First-principles data

Task: estimate the r²SCAN result for MgWO4 [Pbcn].
Answer: E above hull 49 meV per atom, cohesive energy (E_coh) 6.11 eV atom⁻¹, D_calc 6.75 g/cc and ΔE_f with SOC -2.596 eV atom⁻¹
As measured, MgWO4 (P2/c) has a density of 6.89 g/cm³ and a formation enthalpy of -345.2 kcal/mol, or -2.495 eV/atom (298 K).

Q: What does r²SCAN give for Ba2Sr3CaMg2Si4O16 [P3m1]?
A: The E above hull is 7 meV per atom, the cohesive energy (E_coh) is 6.09 eV atom⁻¹ and the D_calc is 4.56 g/cc.

Task: estimate the r²SCAN result for Sr2Y2Cu2O7 [Ima2, no. 46].
Answer: E above hull 75 meV per atom, cohesive energy (E_coh) 5.65 eV atom⁻¹ and D_calc 5.60 g/cc

Task: estimate the r2SCAN+U result for Cu2PdF6 [C2/c, no. 15].
Answer: E above hull 118 meV per atom and D_calc 4.52 g/cc

Task: estimate the r2SCAN+rVV10 result for NaTl2InBr6 [R-3].
Answer: E above hull 23 meV per atom, cohesive energy (E_coh) 2.87 eV atom⁻¹, D_calc 5.40 g/cc and ΔE_f with SOC -1.096 eV atom⁻¹

Q: What does r²SCAN give for CaY2ZrO6 [R3, no. 146]?
A: The E above hull is 43 meV per atom, the cohesive energy (E_coh) is 7.00 eV atom⁻¹ and the D_calc is 4.79 g/cc.

Q: What does r2SCAN+U give for BaSr2CuF8 [P-1]?
A: The E above hull is 76 meV per atom and the D_calc is 4.49 g/cc.

Task: estimate the r2SCAN+U result for Rb4CdPu3O12 [Im-3m, no. 229].
Answer: E above hull 20 meV per atom and D_calc 7.24 g/cc

Task: estimate the r²SCAN result for CaSn(SO4)3 [R3c, no. 161].
Answer: E above hull 0.0 meV per atom, cohesive energy (E_coh) 4.63 eV atom⁻¹, D_calc 2.86 g/cc and ΔE_f with SOC -1.786 eV atom⁻¹

Task: estimate the r²SCAN result for LuGeO3Cl [C2/m, no. 12].
Answer: E above hull 32 meV per atom, cohesive energy (E_coh) 5.58 eV atom⁻¹ and D_calc 6.59 g/cc

Task: estimate the r2SCAN+U result for Li4CoCr3O8 [P2/m].
Answer: E above hull 5 meV per atom and D_calc 4.51 g/cc

Q: What does r2SCAN+U give for RaCuFeF7 [C2, no. 5]?
A: The E above hull is 0.0 meV per atom, the D_calc is 5.82 g/cc and the ΔE_f with SOC is -2.903 eV atom⁻¹.

Q: What does r2SCAN+rVV10 give for TmYAg2Te4 [Cmm2, no. 35] (remark: 4f levels left out)?
A: The E above hull is 1 meV per atom, the D_calc is 7.09 g/cc and the ΔE_f with SOC is -1.054 eV atom⁻¹.

Q: What does r2SCAN+U give for KVMo2O8 [C2/c, no. 15]?
A: The E above hull is 3 meV per atom and the D_calc is 3.42 g/cc.

Q: What does r2SCAN+rVV10 give for SrAu2SiS4 [I222, no. 23]?
A: The E above hull is 54 meV per atom, the cohesive energy (E_coh) is 4.25 eV atom⁻¹, the D_calc is 5.75 g/cc and the ΔE_f with SOC is -0.907 eV atom⁻¹.

Task: estimate the r2SCAN+U+rVV10 result for In2GaTiBr6 [P-1, no. 2].
Answer: E above hull 67 meV per atom and D_calc 4.38 g/cc